{"compound": "Mg2Ga2Te5", "space_group": "P-3m1", "method": "HSE", "calculated minimum direct band gap [eV]": 0.77, "calculated E_gap with SO coupling [eV]": 0.49, "calculated lowest direct bandgap including spin-orbit interaction [eV]": 0.49}
{"compound": "Y4In5Ga2", "space_group": "P2/m", "method": "r²SCAN", "volume per atom [Å^3/atom]": 24.8}